At the r2SCAN+U (on a learned potential's structures, which DFT didn't relax again where its forces were small, with any size correction from that potential's own relaxations) level, Cs3Fe2F9 (space group P63/mmc) shows a migration energy for vacancy-mediated F diffusion along the most favorable pathway of 0.479 eV.